Computed values

Q: What does r2SCAN+rVV10 give for I41/a HfGeO4(001) on Fm-3m BaS(100)?
A: The ideal work of separation (W<sub>sep</sub>) is 0.751 J/m², the shortest interatomic distance across the interface is 2.18 angstrom and the interface dipole is 1.26 eV.

Q: What does r2SCAN+rVV10 give for fcc Au(111) grown on tetragonal TlInSe<sub>2</sub>(100), lattice match 3 (remark: this method failed a lab check: work of separation)?
A: The ideal work of separation (W<sub>sep</sub>) is 0.764 J/m².

Q: What does r2SCAN+rVV10 give for cubic SnTe(111) grown on orthorhombic BaSi<sub>2</sub>O<sub>5</sub>(100)?
A: The ideal work of separation (W<sub>sep</sub>) is 0.601 J/m², the shortest interatomic distance across the interface is 2.64 angstrom and the interface dipole is 2.16 eV.

Task: estimate the r2SCAN+rVV10 result for orthorhombic PdSi(011) grown on cubic BAs(111)B (remark: this method failed a lab check: work of separation).
Answer: ideal work of separation (W<sub>sep</sub>) 2.02 J/m²